Computed values

HSE06 gives B2 LuIr (Pm-3m) an Ir spin moment of 0.00 μ_B.
MS2 predicts that tetragonal IrO2 (P42/mnm) has an Ir spin moment of 0.00 μ_B.